Calculated properties

r²SCAN + spin-orbit coupling predicts that hexagonal Ba4ClGe3NaS10 in P6_3, No. 173 has a valence spin splitting of 7 meV, a valence spin splitting coefficient α of 0.09 eV Å and a conduction spin splitting of 0.00 meV. r2SCAN gives monoclinic CCr2Ge2Sc2 in C2/m, No. 12 a quadrupole coupling size (Cr) of 13.9 MHz, a highest NQR line (Cr) of 7.36 MHz, a field gradient Vzz (Ge) of 7.94 ×10²¹ V/m², a field gradient's asymmetry (Ge) of 0.07, a quadrupole coupling size (Ge) of 37.7 MHz and a highest NQR line (Ge) of 6.27 MHz. r²SCAN+rVV10 predicts that the (10-1) surface of monoclinic Au2S3 in C2, No. 5 has a surface energy of 0.4 J/m2. r2SCAN gives orthorhombic Au8In3La3 in Immm, No. 71 a volume of 23 Å³/atom. r2SCAN gives trigonal I6Sb2Sc6Te in P-3m1, No. 164 a net moment of 0.0 μB/atom. r2SCAN gives the (001) surface of monoclinic AgAu3Sc in Cm, No. 8 (terminated by Ag over Au) a work function of 4.3 eV. r²SCAN+rVV10, from the Fermi surface predicts that BiGaSe2 in R-3m has a mean plasma frequency of 4.51 eV. r2SCAN gives monoclinic HLiSe in Cc, No. 9 (-0.8% [001] uniaxial strain) a lowest optical phonon at the zone centre (negative if imaginary) of 80.67 cm⁻¹. r2SCAN gives rhombohedral Li2NpO6Pa in R-3, No. 148 an effective density of valence states at 300 K of 9.9e+19 per cm³, a distance to the next valence band of its spin of 0.58 eV and a distance to the valence top of the other spin of 1.84 eV. r2SCAN gives rhombohedral C3MoN3Ti4V in R3m, No. 160 a density of 5.98 g/cm³, an energy above competing phases of 20 meV/atom, a cohesive energy of 6.79 eV/atom and a states at Fermi level of 0.29 per eV per atom. PBEsol predicts that the (110) surface of cubic AgCl6Fr2Sc in Fm-3m, No. 225 (11.0 Å thick film) has a surface energy of 0.2 J/m2. LDA+U+SOC predicts that MgAu2F8 in C2/m has a calculated smallest direct gap of 1.471 eV. r²SCAN+D4 gives cubic CsLiO4Te in F-43m, No. 216 a lowest optical phonon at the zone centre (negative if imaginary) of -102.5 cm⁻¹, a mean electronic relative permittivity of 2.379, a long-wavelength refractive index (mean over directions) of 1.542 and a birefringence (extraordinary less ordinary index) of 0.000. r²SCAN+rVV10 predicts that the (001) surface of monoclinic Mg2MnN2 in C2/m, No. 12 has a surface energy of 1.1 J/m2. r²SCAN+rVV10 gives amorphous Si0.67Zr0.24B0.09OxNy (N/(N+O) = 0.16) (remark: a learned potential made the glass) an electronic dielectric constant of 2.93 and a static dielectric constant of 7.48. r2SCAN predicts that tetragonal AlAuPd2 in P4/nmm, No. 129 has a volume of 15 Å³/atom. r²SCAN+rVV10 predicts that trigonal As2RaSr2 in P-3m1, No. 164 has an electron mass (in the ab plane) of 0.72 m_e and an electron mass (along c) of 0.63 m_e. r²SCAN+U gives monoclinic Ba3Cu2Er2O10Pt in C2/m, No. 12 a sizes of spin moments without 4f moments (with spin-orbit coupling, Cu) of 0.67 μB. PET-MAD-S 1.6 (machine-learned potential) predicts that tetragonal Br5ClCs2Li4 in I-42m, No. 121 (sheared by +1.2% between the [100] and [001] axes) has an energy relative to the unstrained cell of 0.175 meV/atom and a shear stress of 0.157 GPa. r²SCAN+D3(BJ) predicts that the (0001) surface of hcp Ba in P6_3/mmc, No. 194 (3.6 Å thick film) has a surface energy of 0.4 J/m2. optB86b-vdW gives tetragonal AlNb2Sc in P4/mmm, No. 123 an energy of formation of -0.1 eV/atom. HSE06 gives the (110) surface of tetragonal AgInTe4Zn2 in I-42m, No. 121 (terminated by Zn2Te2 over AgInTe2, from the bulk band edges) a surface electron affinity of 4.1 eV. r2SCAN predicts that tetragonal Al3C4Y5 in P4/mbm, No. 127 has a plasma frequency of 2.23 eV, a rms Fermi velocity of 3.03 ×10⁵ m/s, a resistivity times mean free path of 32.5 ×10⁻¹⁶ Ω m², a lowest plasma frequency of 1.93 eV, a highest plasma frequency of 2.73 eV and a resistivity times mean free path along best axis of 23.5 ×10⁻¹⁶ Ω m². r²SCAN shifted to the HSE06 gap + spin-orbit coupling gives NaSrI2Br in P21/m a refractive index at 589 nm (at 33° from a) of 1.83, a refractive index at 589 nm (along b) of 1.85 and a refractive index at 589 nm (at 30° from c) of 1.86. r2SCAN predicts that rhombohedral Fe3GeSn in R-3m, No. 166 (ferromagnetic alignment) has a net moment of 1.4 μB/atom. r2SCAN predicts that monoclinic CoSb2 has a nearest neighbours (Co–Sb) of 2.50 Å. HSE06 + spin-orbit coupling predicts that hexagonal C3CoN3Sr3 in P6_3/m, No. 176 has a undoped conductivity over relaxation time (a, 900 K) of 0.00044 ×10¹⁸ per Ω m s and a undoped conductivity over relaxation time (c, 900 K) of 0.00030 ×10¹⁸ per Ω m s. LDA gives a neutral gallium monovacancy (VGa) (next to 3 As and 1 Sb) in trigonal AsGa6P2Sb3 in P3m1, No. 156 (36-atom supercell) (remark: doubtful) a net spin moment of the cell of 0.406 μB and a largest spin moment on one atom of 0.069 μB. HSE06 predicts that monoclinic O4Rb4Ru in C2/m, No. 12 (sheared by +3.38% between the [100] and [010] axes) has a largest spin moment on one atom of 1.143 μB, an energy relative to the unstrained cell of 0.511 meV/atom and a shear stress of 0.220 GPa. r2SCAN predicts that monoclinic Co2Ge2NbV in Pm, No. 6 has an elastic constant (C44) of 102 GPa, an elastic constant (C55) of 103 GPa, an elastic constant (C66) of 101 GPa, an elastic constant (C15) of 0.3 GPa, an elastic constant (C25) of 0.1 GPa and an elastic constant (C35) of -0.2 GPa. r²SCAN + spin-orbit coupling predicts that holes in Hg2(H4TeO6)(H6TeO6)·2H2O in P-1 has a Seebeck coefficient at 300 K (doping 1e+18 per cm³) of 637 μV/K, a Seebeck coefficient at 300 K (doping 1e+19 per cm³) of 440 μV/K, a Seebeck coefficient at 300 K (doping 1e+20 per cm³) of 250 μV/K and a Seebeck coefficient at 300 K (doping 1e+21 per cm³) of 94 μV/K. r2SCAN gives tetragonal MgNScZr2 in P4/mmm, No. 123 ((001)-plane biaxial strain: +2.4%) a lowest optical phonon at the zone centre (negative if imaginary) of 173.9 cm⁻¹.